{"compound": "Br₆K₂LiU", "space_group": "Fm3̄m, No. 225", "method": "r2SCAN+U", "computed Eg [eV]": 2.2}
{"compound": "Sr3Al2As4", "space_group": "C2/c", "system": "Pb substituting for Al, 1 in 8", "method": "DD-r2SCANH", "computed highest occupied to lowest unoccupied eigenvalue gap [eV]": 0.630, "net spin magnetic moment per cell [μB]": 1, "highest spin moment of any atom [μB]": 0.113}
{"compound": "FeO₆RaRu", "space_group": "P312, No. 149", "method": "r2SCAN+U", "hole effective mass in the ab plane [m_0]": 1.2}
{"compound": "SrZn5", "space_group": "P6/mmm", "system": "(10-10) surface, ending in SrZn over Zn", "method": "DFT (r2SCAN)", "workfunction [eV]": 2.7}